DFT results

orthorhombic ScNaCs2P2 (space group Ibam, no. 72) | r2SCAN+rVV10 | hole mass (along c): 0.71 m_e | hole mass (along a): 1.2 m_e | hole mass (along b): 35 m_e
hexagonal boron nitride (space group P-6m2, no. 187) | r2SCAN+rVV10 and r2SCAN (remark: signs depend on the cell's orientation) | piezoelectric stress coefficient (e22): 0.35 C/m²
monoclinic Ga2Y4O9 (space group P2_1/c, no. 14) | r2SCAN shifted to the HSE06 gap | onset of direct absorption at 1 per μm: 5.45 eV | computed onset above band gap: 0.11 eV | onset of direct absorption at 10 per μm: 6.27 eV | direct absorption at 589 nm: 0.00 per μm | efficiency of an ideal solar cell 0.5 μm thick by direct absorption: 0.0 %
MgZn3Se4 (space group P-43m), temperature: 300 | DFT (r2SCAN) | lattice thermal conductivity along c at 300 K by the Boltzmann equation in r2SCAN: 13.23 W/(m K) | rise in the lattice thermal conductivity in r2SCAN at 300 K with one isotope of each element: 5.4 %
SrCaRh4Sn4 (space group Cmmm) | DFT (r2SCAN) | longest distance from Sn to its first shell of neighbours: 2.949 Å
SrNi2Ge (space group P63/mmc) | DFT (r2SCAN) | mean Bader charge (Sr): 1.35 e | mean Bader charge (Ni): -0.45 e | mean Bader charge (Ge): -0.45 e
orthorhombic SnPbMg2Cs4 (space group Amm2, no. 38) | r2SCAN shifted to the HSE06 gap + spin-orbit coupling | computed onset above band gap: 0.29 eV | onset of direct absorption at 10 per μm: 1.30 eV | direct absorption at 589 nm: 54 per μm | efficiency of an ideal solar cell 0.5 μm thick by direct absorption: 11.9 %
amorphous Ga25Ge40Se35 | r2SCAN+rVV10 (remark: a learned potential made the glass) | electronic dielectric constant: 13.9 | static dielectric constant: 19.9